First-principles data

formula & space group & method & average interband dielectric loss factor ε″ over the 800–2500 nm band \\
\hline
HfRh & Immm & r2SCAN meta-GGA & 32 \\